Computed values

compound, symmetry, functional, result
YSbO₄, P2/c, DFT-PBE, cell volume (Z = 2) 155.7 Å³; volume per atom 12.97 Å³
BiNbO₄, Pnna, DFT-PBEsol, cell volume 331.4 Å³; number of atoms in the cell 24; volume per atom 13.81 Å³
CoIr₁₆Si₁₅, Cm, DFT-r2SCAN, cell volume (64 atoms) 893.4 Å³; volume per atom 13.96 Å³
Ca₂Pb₄Te₃Se₃, Pmmm, PET-OMat-S (machine-learned potential), cell volume 384.1 Å³; number of formula units Z 1
PtCuNi₂, P4/mmm, EAM (force field), cell volume 46.28 Å³; number of formula units Z 1
Ba2La8Al2Sb2O3, I4/mmm, r2SCAN+rVV10, cell volume (Z = 2) 954.4 Å³
Y₂NiGa, P4/mmm, DFT-PBEsol, cell volume (4 atoms) 81.18 Å³
Tl₂Se₂S, Cmc2₁, r2SCAN+rVV10, cell volume 565.6 Å³; number of atoms in the cell 20; volume per atom 28.28 Å³
Ag4In7Sn, P-43m, PW91, cell volume 304.4 Å³; number of atoms in the cell 12; volume per atom 25.37 Å³
Ag₃O, P-31m, HSEsol, cell volume 118.6 Å³; number of formula units Z 2
KNa2ZnH5, Immm, DFT-r2SCAN, cell volume 231.7 Å³; number of atoms in the cell 18; volume per atom 12.87 Å³
CsRh₂As₂, I4/mmm, DFT-r2SCAN, cell volume 240.1 Å³; number of atoms in the cell 10; volume per atom 24.01 Å³
Ti₇TaC₈, Fm-3m, DFT-r2SCAN, cell volume 657.3 Å³; number of atoms in the cell 64
Ti2Ru, Cmcm, r2SCAN+rVV10, cell volume 181.3 Å³; number of formula units Z 4
Mg₉Zn₂CdO₁₂, C2/m, DFT-PBE, cell volume (48 atoms) 482.4 Å³
ZrMo₂N₃, P6₃22, PET-OMAD-S (machine-learned potential), cell volume 126.2 Å³; number of formula units Z 2; volume per atom 10.51 Å³